Within r2SCAN, Ga₃IrTi₂ (No. 194) is found to have an electric field gradient Vzz at Ti of -3.67 ×10²¹ V/m², a Ti quadrupolar asymmetry parameter ηQ of 0.04, a magnitude of the Ti quadrupole coupling constant of 21.9 MHz and a frequency of the uppermost Ti NQR line of 4.70 MHz.
Within r²SCAN + spin-orbit coupling, P₂Pb₂Ra (No. 166) is found to have a valence-band spin splitting of 0.00 meV, a valence-band spin-splitting constant of 0.00 eV Å, a conduction band spin-splitting energy of 0.00 meV and a conduction-band spin-splitting coefficient α of 0.00 eV Å.
K on Ba's site in BaMoO3(SeO3) (P21/c) (in the growth that favours it most) was studied in r²SCAN with HSE06 band edges, where its formation energy at the VBM for charge state +1 equals 1.22 eV, its formation energy at the VBM for charge state 0 equals 1.52 eV and its formation energy at the VBM for charge state -1 equals 2.60 eV.
Within GAM, the (100) surface of Ga₄Mg₂Y (No. 15) (d_slab = 8.1 Å) is found to have an electronic density of states near the Fermi level (within about 0.2 eV) of 0.680 states/eV per atom.
Ca₂Ge₃Ni₄ (No. 64) was studied in r2SCAN, where its lightness in the CIE L*a*b* color space equals 78, its a* equals 2, its CIELAB b* equals 10 and its C* (CIELAB color) equals 10.
Within r2SCAN, Al₁₂FeNi (No. 38) is found to have a worst-axis ρ0λ of 16.2 ×10⁻¹⁶ Ω m².
Li₂O₁₅V₆ (No. 12) was studied in HSE06, where its calculated E_gap equals 0.00 eV.
PrRhIn5 (P4/mmm) was studied in r2SCAN, where its volume-specific absorption cross-section σ_abs/V of a small sphere in H₂O (400–700 nm) equals 14 μm²/μm³ and its volume-specific absorption cross-section σ_abs/V of a small sphere in H₂O (700–1350 nm) equals 5.0 μm²/μm³.
Within r2SCAN, NbPd2 (C2/m) is found to have a calculated E_gap of 0.00 eV.
Within r2SCAN, Ni8Pd6Cu (P-1) is found to have a nearest-neighbour Ni–Ni distance of 2.46 Å, a shortest Ni–Pd bond length of 2.55 Å and a shortest Ni–Cu bond length of 2.57 Å.
LaO₂TeY (No. 107) was studied in r2SCAN, where its energy above the hull (EAH) equals 21 meV/atom, its cohesive energy equals 6.46 eV atom⁻¹, its density equals 6.18 g/cm³ and its SOC-corrected formation energy equals -3.255 eV atom⁻¹.
Within r²SCAN+rVV10, C₁₆H₁₈O₃ (No. 4) is found to have a cell volume per atom of 8.6 Å3/atom.
Ag2MnSiS4 (I-42m) was studied in r2SCAN, where its electric field gradient Vzz at Si equals 0.21 ×10²¹ V/m², its Si quadrupolar asymmetry parameter ηQ equals 0.06, its electric field gradient Vzz at S equals 10.5 ×10²¹ V/m², its S quadrupolar asymmetry parameter ηQ equals 0.31, its magnitude of the S quadrupole coupling constant equals 17.6 MHz and its frequency of the uppermost S NQR line equals 8.95 MHz.
Within r2SCAN, tetragonal As₂BaNi₂ is found to have a cell volume per atom of 20.1 Å3/atom.
LiCuMg2O4 (C2/c) was studied in r2SCAN, where its cell volume per atom equals 9.3 Å3/atom.
Within HSE06 + spin-orbit coupling, CsCl-type BeTi is found to have an undoped electrical conductivity over relaxation time at 300 K of 140 ×10¹⁸ per Ω m s, an undoped electrical conductivity over relaxation time at 600 K of 140 ×10¹⁸ per Ω m s and an undoped electrical conductivity over relaxation time at 900 K of 150 ×10¹⁸ per Ω m s.
Within r²SCAN+rVV10, the tetragonal BaTiO₃(110)/palmierite-type Ba₃V₂O₈(01-12) interface is found to have a work of separation of 1.21 J m-2, a shortest nearest-neighbor distance across the interface of 2.30 Å and an interface dipole potential of 0.453 eV.
the tetragonal AgGaSe₂(103)/tetragonal AgInS₂(103) interface, lattice match 4 was studied in r²SCAN+rVV10, where its work of separation equals 1.37 J m-2, its distance between the closest film and substrate atoms equals 2.29 Å and its interface dipole energy equals -0.46 eV.
CoNiPt₂ (No. 65) was studied in r2SCAN, where its ħω_p equals 6.22 eV, its r.m.s. Fermi speed equals 5.33 ×10⁵ m/s, its ρλ equals 8.13 ×10⁻¹⁶ Ω m², its ωp,min equals 5.80 eV, its largest principal plasma frequency equals 6.85 eV and its resistivity–mean free path product along the best axis equals 6.15 ×10⁻¹⁶ Ω m².
InMg₉Sn₂ (No. 123) was studied in r2SCAN, where its imaginary part of the dielectric constant due to interband transitions at 0.5 eV equals 45, its imaginary part of the dielectric constant due to interband transitions at 0.75 eV equals 19, its imaginary part of the dielectric constant due to interband transitions at 1 eV equals 26, its imaginary part of the dielectric constant due to interband transitions at 1.25 eV equals 45, its imaginary part of the dielectric constant due to interband transitions at 1.5 eV equals 32 and its imaginary part of the dielectric constant due to interband transitions at 2 eV equals 36.
Ga₄LaNi₃ (No. 123) was studied in r2SCAN, where its DOS at the Fermi level equals 0.58 per eV per atom.
Within r²SCAN+rVV10 shifted to the HSE06 gap, C₆H₁₁NO₂ (No. 2) is found to have a direct-transition absorption onset at α = 1 × 10⁴ cm⁻¹ of 6.81 eV, a calculated onset energy in excess of the band gap Eg of 0.22 eV, a direct-transition absorption onset at α = 10 × 10⁴ cm⁻¹ of 7.52 eV, an α_dir(589 nm) of 0.00 per μm and an ideal solar cell efficiency η (thickness L = 0.5 μm, direct absorption) of 0.0 %.
Within r2SCAN, Ba₂GaSn (No. 11) is found to have a ⟨q_Bader⟩(Ba) of 1.17 e, a ⟨q_Bader⟩(Ga) of -0.97 e and a ⟨q_Bader⟩(Sn) of -1.37 e.
A self-trapped hole in Ca2Sb2O7 (Imma) was studied in r2SCAN, where its energy gain upon self-trapping equals 0.66 eV, its Et − Ev equals 1.93 eV, its distortion energy E_dist equals 1.27 eV and its hopping energy barrier E_hop equals 0.24 eV.
Ga₃O₆Zr (No. 7) was studied in r2SCAN, where its density equals 5.95 g/cm³, its decomposition energy ΔEd (compound minus competing phases) equals 45 meV/atom and its cohesive energy equals 5.60 eV atom⁻¹.
Within r²SCAN+rVV10, ordered W₀.₂₅Mo₀.₇₅Se₂ (No. 187) is found to have an elastic stiffness C11 of 190 GPa, an elastic stiffness C12 of 45.2 GPa, an elastic stiffness C13 of 11.3 GPa, an elastic stiffness C33 of 48.1 GPa and an elastic stiffness C44 of 15.7 GPa.
Within r²SCAN with HSE06 band edges, a N atom occupying an O lattice site (N_O) in Bi₆O₁₂Se (No. 148) (Wyckoff site 18f, x = 0.04, y = 0.16, z = 0.89) is found to have a N_unpaired (q = +3) of 0.00, a N_unpaired (q = +2) of 1, a N_unpaired (q = +1) of 0.00, a N_unpaired (q = 0) of 1 and a N_unpaired (q = -1) of 0.00.
AsBa₂MgP (No. 36) was studied in r²SCAN+rVV10, where its bulk modulus K equals 40 GPa.
PdTe₅ (No. 10) was studied in r²SCAN+rVV10, where its hyperbolic bandwidth equals 0.18 eV and its average interband ε₂ between 800 and 2500 nm equals 65.
Rb2NaGdF6 (Fm-3m) was studied in r2SCAN, where its ⟨q_Bader⟩(Rb) equals 0.91 e, its ⟨q_Bader⟩(Na) equals 0.90 e, its ⟨q_Bader⟩(Gd) equals 2.28 e and its ⟨q_Bader⟩(F) equals -0.83 e.
Within r2SCAN, As₂InKO₇ (No. 2) is found to have an energy above the hull (EAH) of 0.0 meV/atom, a cohesive energy of 4.29 eV atom⁻¹ and a density of 4.13 g/cm³.
Al₂BaSi₂ (No. 63) was studied in r2SCAN, where its DOS at the Fermi level equals 0.15 per eV per atom.